Crystal & Space group & Theory & Remark & Result \\
\hline
Ag2RuNbO6 & R3 & r²SCAN & - & total magnetic moment 0.00 μB per formula unit \\
BaCaMnO$_4$ & I4mm & PBEsol+U & - & magnetic moment 0.00 μB/formula unit \\
VSTe & P3m1 & LDA (VWN) & other calculations of this phase find no net moment & net moment per formula unit 0.87 μB \\
Fe$_2$Co$_3$Pt$_3$ & P$\bar{4}$m2 & PBEsol & another spin order may be lower & total magnetization 12.11 μB per formula unit \\
MoReTe$_4$ & P$\bar{6}$m2 & LDA & - & total magnetization 0.04 μB per formula unit \\
PrHoAl$_4$ & P6/mmm & r²SCAN & 4f moments left out & magnetic moment per formula unit 0.00 μB \\
Rb$_4$MgI$_6$ & Im$\bar{3}$m & r2SCAN+rVV10 & - & magnetic moment 0.00 μB per formula unit \\
K$_2$Cu$_2$NpSe$_4$ & C2/m & r2SCAN+rVV10 & - & magnetic moment 0.00 μB/formula unit \\
L12 HfAl3 & Pm-3m & r²SCAN & - & net magnetic moment 0.00 μB per formula unit \\
KNi$_2$Co$_2$Se$_4$ & I$\bar{4}$m2 & r2SCAN+rVV10 & - & magnetic moment 0.00 μB per formula unit \\
BaGe$_7$N$_{10}$ & Pc & r²SCAN & - & magnetic moment per formula unit 0.00 μB \\
Cu$_2$InAlSeS$_3$ & P1 & r2SCAN+rVV10 & - & magnetic moment per formula unit 0.00 μB \\
MnNi$_3$Ge$_2$ & P6$_3$/mmc & r²SCAN & - & total spin moment 0.00 μB per formula unit \\
HfTiCrIr & I4/mmm & PBEsol & - & magnetic moment per formula unit 0.47 μB \\
CaMg$_4$Zn$_2$ & P4$_2$/mnm & r2SCAN+rVV10 & - & total magnetic moment 0.00 μB/formula unit \\
NaInSnO$_4$ & Pmc2$_1$ & r2SCAN+rVV10 & - & total spin moment 0.00 μB per formula unit \\
NiPtO4 & P4122 & r2SCAN+U & - & total spin moment 0.00 μB/formula unit \\
Cu$_2$ZnO$_2$ & I4/mmm & r²SCAN & - & net magnetic moment 0.00 μB per formula unit \\
Cs$_5$Fe$_4$S$_9$ & C2/m & r²SCAN & - & net moment 1.00 μB/formula unit \\
Al$_2$Sn$_3$N$_4$ & P$\bar{3}$m1 & r2SCAN+rVV10 & the magnetic order is undecided & net magnetic moment 0.15 μB/formula unit \\
Y$_3$Fe$_9$Co$_2$B$_4$ & P6/mmm & r²SCAN & - & net moment 11.08 μB/formula unit \\
AuNiO2 & R-3m & r2SCAN+rVV10 & - & net magnetic moment 1.01 μB per formula unit \\
LaTaOs4Ge3 & I4mm & r²SCAN & - & net magnetic moment 0.00 μB/formula unit \\
Cd$_2$Se$_7$O$_{16}$ & P1 & r²SCAN & - & total spin moment 0.00 μB per formula unit \\
Ni31In & I4/mmm & r²SCAN & - & total magnetic moment 22.09 μB/formula unit \\
Ba$_2$RuNbO$_6$ & P4/mmm & PW91 & another spin order may be lower & total spin moment 1.31 μB/formula unit \\
NaYAgScO4 & P21/m & r²SCAN & - & net moment per formula unit 0.00 μB \\
Y$_2$MgSiO$_6$ & P2$_1$/c & r²SCAN & - & magnetic moment 0.00 μB per formula unit \\
MnZr2Se4 & C2/m & r²SCAN & - & magnetic moment 0.00 μB/formula unit \\
SnSeS & P3m1 & HSE06+D3 & - & M$_{tot}$ per f.u. 0.00 μ_B \\
chalcopyrite copper indium sulfide & I$\bar{4}$2d & r²SCAN & - & total magnetic moment 0.00 μB per formula unit \\
TiTaO3 & P1 & r2SCAN+U & - & net moment 0.00 μB/formula unit \\